Simulation summary

rutile PtO2 | r2SCAN | mean density of states in a window of roughly ±0.2 eV centred on E_F: 0.348 states/eV per atom
CaMoS2Cl (No. 119), (100) slab, 5.7 Å film | LDA | mean density of states in a window of roughly ±0.2 eV centred on E_F: 0.453 states/eV per atom